Task: estimate the DFT (r2SCAN) result for monoclinic TiAu$_6$ (C2/m).
Answer: unit cell volume 1440 Å³, number of atoms in the cell 84 and volume per atom 17.14 Å³

Q: What does DFT (r2SCAN) give for Gd2YNi3Al3 (Amm2)?
A: The unit cell volume (Z = 2) is 327.6 Å³.

Q: What does hybrid DFT (HSE06) give for anti-K2NiF4-type Ca$_4$Bi$_2$O?
A: The unit cell volume (14 atoms) is 371.4 Å³ and the volume per atom is 26.53 Å³.

Task: estimate the DFT (r2SCAN) result for orthorhombic SrInAlO$_4$ (Pna2$_1$).
Answer: unit cell volume 416.6 Å³, number of atoms in the cell 28 and volume per atom 14.88 Å³

Q: What does DFT (r2SCAN) give for rhombohedral Sr$_3$Os$_2$O$_9$ (R$\bar{3}$m)?
A: The unit cell volume (hexagonal axes) is 527.9 Å³, the number of atoms in the cell is 42 and the volume per atom is 12.57 Å³.

Q: What does DFT (PBEsol) give for orthorhombic ordered Ga$_{0.25}$Al$_{0.75}$As (Amm2)?
A: The unit cell volume is 365.9 Å³ and the number of atoms in the cell is 16.

Q: What does DFT (r2SCAN) give for cubic Nb$_3$Co (Pm$\bar{3}$n)?
A: The unit cell volume is 130.2 Å³ and the number of atoms in the cell is 8.

Task: estimate the rVV10 result for hexagonal Hf$_3$AuAl$_3$Si$_2$ (P$\bar{6}$2m).
Answer: unit cell volume (Z = 1) 156.0 Å³

Task: estimate the DFT (r2SCAN) result for MgNi4B (P6/mmm).
Answer: unit cell volume 136.3 Å³ and number of atoms in the cell 12

Task: estimate the SOGGA11 result for trigonal Rb$_2$Ge$_2$PAs (P3m1).
Answer: unit cell volume 176.3 Å³ and number of formula units Z 1

Q: What does DFT (PBEsol) give for monoclinic NbV$_2$Ga$_2$ (C2/m)?
A: The unit cell volume (10 atoms) is 146.1 Å³.

Q: What does r2SCAN+D3(BJ) give for monoclinic Zr$_2$Pt$_2$S$_2$Te$_3$Se$_3$ (Cm)?
A: The unit cell volume is 573.4 Å³ and the number of atoms in the cell is 24.